Compound; Symmetry; Method; Electronic specific-heat coefficient γ [mJ/(mol K²)]
hexagonal TaMoRu₃Ag₃; P6̄m2, No. 187; PBEsol+DMFT; 23.440